formula & space group & functional & remark & result \\
\hline
hexagonal PtCo$_{3}$Mo$_{2}$ & P$\bar{6}$m2 & AM05 & another spin order may be lower & total magnetic moment per formula unit 2.84 μB \\
rhombohedral P$_{3}$O$_{6}$F$_{3}$ & R3m & r2SCAN+rVV10 & - & net moment 0.00 μB/formula unit \\
EuRu4Sb12 & Im-3 & DFT (PBEsol) & - & total spin moment 6.45 μB/formula unit \\
orthorhombic GaNiY & Pnma & r2SCAN meta-GGA & - & net moment per formula unit 0.00 μB \\
Zn2VSe4 & I-4 & WC & another spin order may be lower & total spin moment per formula unit 1.00 μB \\
trigonal Lu$_{9}$Li$_{3}$Cs$_{2}$O$_{16}$ & P$\bar{3}$m1 & r2SCAN meta-GGA & - & net magnetic moment 0.00 μB per formula unit \\
LiCuNi2O6 & R3 & r2SCAN+rVV10 & - & magnetic moment 2.0 μB per formula unit \\
monoclinic NiK$_{2}$IO$_{6}$ & C2/m & r2SCAN meta-GGA & - & total spin moment per formula unit 0.00 μB \\
tetragonal thallous tungstate (Tl$_{2}$WO$_{4}$) & I4/mmm & HSE06 hybrid DFT & - & net moment per formula unit 0.00 μB \\
monoclinic Ni$_{3}$CoLa$_{6}$ & P2$_{1}$/c & r2SCAN meta-GGA & - & net magnetic moment per formula unit 0.00 μB \\
tetragonal YCa$_{4}$SbAs$_{2}$ & I4/mcm & DFT (PBE) & - & magnetic moment per formula unit 0.00 μB \\
cubic Tc$_{2}$Y & Fd$\bar{3}$m & r2SCAN meta-GGA & - & magnetic moment 0.00 μB per formula unit \\